Simulation summary

compound  space group  method  result
RhLiF5  C2/c  HSE06  magnitude of the largest Rh magnetic moment within atomic spheres 0.59 μ_B
NaNiAlF6  P42nm  HSE06  magnitude of the largest Ni magnetic moment within atomic spheres 1.78 μ_B
ZnMg14CuO16  P4/mmm  HSE06  magnitude of the largest Cu magnetic moment within atomic spheres 0.75 μ_B
Ni2TlCs3F9  P-3m1  HSE06  magnitude of the largest Ni magnetic moment within atomic spheres 1.73 μ_B; magnitude of the largest Tl magnetic moment within atomic spheres 0.24 μ_B
NiCa2TeO6  P21/c  HSE06  magnitude of the largest Ni magnetic moment within atomic spheres 1.73 μ_B
IrCoCuO6  P31c  HSE06  magnitude of the largest Cu magnetic moment within atomic spheres 0.95 μ_B; magnitude of the largest Ir magnetic moment within atomic spheres 0.90 μ_B; magnitude of the largest O magnetic moment within atomic spheres 0.41 μ_B
NiCeLi2O4  I-4m2  HSE06  magnitude of the largest Ni magnetic moment within atomic spheres 1.67 μ_B
Cr2MnRb3Cl9  P-3m1  HSE06  magnitude of the largest Mn magnetic moment within atomic spheres 4.48 μ_B; magnitude of the largest Cr magnetic moment within atomic spheres 3.52 μ_B
Mo4Gd4O11  Pbam  HSE06  magnitude of the largest Gd magnetic moment within atomic spheres 6.88 μ_B; magnitude of the largest Mo magnetic moment within atomic spheres 1.07 μ_B
YbLiCs2I6  Fm-3m  HSE06  magnitude of the largest Yb magnetic moment within atomic spheres 0.96 μ_B
CoMg4O5  P-1  HSE06  magnitude of the largest Co magnetic moment within atomic spheres 2.63 μ_B
V2AlScO6  P1  HSE06  magnitude of the largest V magnetic moment within atomic spheres 1.54 μ_B
NiCs2Br5  I4mm  HSE06  magnitude of the largest Ni magnetic moment within atomic spheres 1.22 μ_B
CrMnMg14O16  Pmmm  HSE06  magnitude of the largest Mn magnetic moment within atomic spheres 4.16 μ_B; magnitude of the largest Cr magnetic moment within atomic spheres 3.17 μ_B
spinel Cr2CdO4  -  HSE06  magnitude of the largest Cr magnetic moment within atomic spheres 2.51 μ_B